DFT results

r2SCAN meta-GGA predicts that La2PdAgAs2O2 in P-4m2, #115 has a volume of 19.1 Å³/atom.